Calculated properties

At the r²SCAN level, a gallium–strontium defect pair (Ga_Hf–Sr_Hf) in ordered Hf0.5Zr0.5O2 (Pc) (compositionally ordered alloy) (remark: the host may rearrange around Ga_Hf–Sr_Hf(-1)) shows a pairing energy for Ga_Hf (q = -1) + Sr_Hf (q = 0) ⇌ (Ga_Hf-Sr_Hf) (q = -1) (energy released on pairing) of 1.31 eV.

At the r²SCAN level, a neutral tellurium vacancy (V_Te) in Sc6FeTe2 (P-62m) (tellurium chemical potential at its upper limit) shows a formation energy of the unrelaxed defect of 4.41 eV and a ΔM_tot of -1.1 μ_B.

According to r2SCAN+rVV10, SrPtAs (P63/mmc) has a V/N of 23.3 Å3/atom.

According to r²SCAN, ScCrPd6 (P4/mmm) has a ΔH_f of -0.50 eV/atom.

At the r²SCAN level, a dilute Cu solute in Ba2Mn3Sb2O2 (I4/mmm) (remark: it replaces Mn; with a chemical potential of -0.07 eV for the replaced atom) shows a solution energy relative to the elemental solute of 0.12 eV.

At the HISS level, ordered In0.5Ga0.5S0.25Se0.75 (P3m1) shows a theoretical widest band gap in the vicinity of the Fermi level of 1.837 eV and a theoretical electronic gap between occupied and empty levels of 1.837 eV.

According to r²SCAN, YMgInGa (Pmmm) has a shortest Mg–In distance of 3.11 Å and a shortest Y–Ga distance of 3.11 Å.

According to r2SCAN+rVV10, C14H18N4O4S2 (P-1) has a shortest H–O distance of 1.01 Å, a shortest C–H distance of 1.08 Å, a shortest C–N distance of 1.16 Å, a distance between nearest carbon atoms of 1.38 Å and a shortest O–S distance of 1.53 Å.